Q: What does PBEsol give for MgSnO3 (magnesium tin oxide) (space group Pca21, no. 29)?
A: The unit-cell volume is 219.8 Å³, the number of formula units Z is 4 and the volume per atom is 10.99 Å³.

Q: What does SevenNet-l3i5+D3(BJ) (machine-learned potential) give for K2Na2GeSe4 (space group Fddd, no. 70)?
A: The unit-cell volume (Z = 8) is 2157 Å³.

Q: What does r2SCAN+rVV10 give for Na3W2O7 (sodium tungsten oxide) (space group P42/mnm, no. 136)?
A: The unit-cell volume is 575.5 Å³, the number of formula units Z is 4 and the volume per atom is 11.99 Å³.

Task: estimate the PBE result for body-centered cubic Na (remark: doubtful).
Answer: unit-cell volume 74.70 Å³ and number of atoms in the cell 2

Task: estimate the PET-OMAD-S (machine-learned potential) result for t-HfO2.
Answer: unit-cell volume (6 atoms) 65.20 Å³ and volume per atom 10.87 Å³

Q: What does PET-MAD-S 1.6 (machine-learned potential) give for B6P5N (space group P31m, no. 157)?
A: The unit-cell volume (12 atoms) is 127.5 Å³ and the volume per atom is 10.62 Å³.

Q: What does PBE give for Pb2Si2CGe3 (space group Pmm2, no. 25)?
A: The unit-cell volume is 191.8 Å³ and the number of formula units Z is 1.

Q: What does PBEsol give for Sr2FeCuO6 (strontium iron copper oxide) (space group R-3, no. 148)?
A: The unit-cell volume (hexagonal axes, Z = 3) is 330.2 Å³ and the volume per atom is 11.01 Å³.

Q: What does r2SCAN+rVV10 give for Ba4InSbTe4 (space group P3m1, no. 156)?
A: The unit-cell volume (Z = 1) is 415.2 Å³ and the volume per atom is 41.52 Å³.

Q: What does LDA give for Sc2SbAs (space group P4/mmm, no. 123)?
A: The unit-cell volume is 85.97 Å³, the number of formula units Z is 1 and the volume per atom is 21.49 Å³.

Q: What does LDA give for TiSi2C3 (space group P3m1, no. 156)?
A: The unit-cell volume is 65.56 Å³ and the number of formula units Z is 1.

Task: estimate the r2SCAN result for double perovskite LiBa2ReO6.
Answer: unit-cell volume 536.0 Å³ and number of formula units Z 4